{"compound": "ThCr2Si2-type BaCo2As2", "space_group": "I4/mmm", "method": "DFT-PBE", "unit cell volume [Å³]": 199.2, "number of formula units Z": 2}
{"compound": "6H-strontium manganite", "method": "r2SCAN+U", "conventional cell volume (30 atoms) [Å³]": 341.7}